DFT results

Compound & Symmetry & System & Method & Remark & Result \\
\hline
rhombohedral Al$_2$SrSb$_2$O$_7$ & R32, rhombohedral & Sb-on-Al antisite & hybrid DFT (HSE06) & further charges may be stable & trap level E$_t$ − E$_v$ (+2/+1) 1.21 eV; trap depth E$_c$ − E$_t$ (+2/+1) 3.17 eV; trap level E$_t$ − E$_v$ (+1/0) 1.52 eV; trap depth E$_c$ − E$_t$ (+1/0) 2.85 eV \\
hexagonal Al$_5$C$_3$N & P6$_3$/mmc, hexagonal & B-on-C substitution, 2a site at (0, 0, 0) & hybrid DFT (HSE06) & further charges may be stable & trap level E$_t$ − E$_v$ (0/-1) 0.40 eV; trap depth E$_c$ − E$_t$ (0/-1) 1.91 eV \\